Calculated properties

With LDA, we obtain for Se1 Te1 Zn2 [P3m1, No. 156] a unit cell volume of 98.24 Å³, a number of formula units Z of 1 and a volume per atom of 24.56 Å³. Calculations on Ge1 Hg1 Rb2 Se4 [I-42m, No. 121] with rSCAN yield a unit cell volume of 481.3 Å³, a number of formula units Z of 2 and a volume per atom of 30.08 Å³. Calculations on Bi1 In1 Te3 [P2₁/m, No. 11] with PBEsol yield a unit cell volume (10 atoms) of 340.6 Å³ and a volume per atom of 34.06 Å³. Calculations on BaZrN2 [P4/nmm] with MS0 yield a unit cell volume of 145.6 Å³ and a number of formula units Z of 2. Calculations on Be1 Cd1 Hg3 Te5 [P1, No. 1] with HSE06 yield a unit cell volume (10 atoms) of 321.6 Å³. Calculations on tetragonal SrRuO₃ [I4/mcm, No. 140] with PBEsol yield a unit cell volume (20 atoms) of 237.5 Å³ and a volume per atom of 11.88 Å³. Calculations on Cu1 In1 Pt2 [I4/mmm, No. 139] with PBEsol yield a unit cell volume of 120.8 Å³ and a number of formula units Z of 2. With r2SCAN, we obtain for Ca1 F6 Ti1 [C2/m, No. 12] a unit cell volume (16 atoms) of 279.7 Å³ and a volume per atom of 17.48 Å³. Calculations on ordered ZrPdCuGa₀.₅Al₀.₂₅In₀.₂₅ [I-42m, No. 121] with PBEsol yield a unit cell volume of 505.0 Å³ and a number of atoms in the cell of 32. Calculations on La1 Si2 Ti1 [Pmc2₁, No. 26] with PET-MAD-S 1.6 (machine-learned potential) yield a unit cell volume of 170.1 Å³ and a number of atoms in the cell of 8. With r2SCAN, we obtain for Dy1 Ni1 Si1 [Pnma, No. 62] a unit cell volume (Z = 4) of 201.5 Å³. Calculations on Hf1 N64 Ta63 [Fm-3m, No. 225] with PBEsol yield a unit cell volume (Z = 4) of 5381 Å³.